DFT results

pyrochroite manganous hydroxide / r²SCAN+U / gain of the lowest order found, collinear or not, over the try's own 0.0 meV per magnetic atom / gain of a non-collinear order with the crystal held 0.0 meV per magnetic atom / gain of a non-collinear order over the lowest collinear one 0.0 meV per magnetic atom / gain of a non-coplanar order over the lowest flat or collinear one 0.0 meV per magnetic atom / lead of the lowest order, collinear or not, over parallel spins 2 meV per magnetic atom / magnetisation with spins free to turn 0.00 T
hexagonal MgMn₃O₄ (space group P6₃mc) / r²SCAN+U / gain of the lowest order found, collinear or not, over the try's own 10.6 meV per magnetic atom / gain of a non-collinear order with the crystal held 13.0 meV per magnetic atom / angle between the nearest spins that lie on no one line 120 ° / gain of a non-collinear order over the lowest collinear one 10.6 meV per magnetic atom / gain of a non-coplanar order over the lowest flat or collinear one 0.0 meV per magnetic atom / lead of the lowest order, collinear or not, over parallel spins 117 meV per magnetic atom